Calculations on YCoGaTe₅ [P1] with r2SCAN+rVV10 yield a magnetic moment of 0.00 μB/formula unit.